First-principles data

Formula; Symmetry; Theory; Result
Na₂CuSi₄O₁₀; P1̄; r2SCAN+U; formation energy per atom -2.68 eV/atom
Fe2Pd5Pt2; C2/m; r2SCAN; elastic constant C46 -6.1 GPa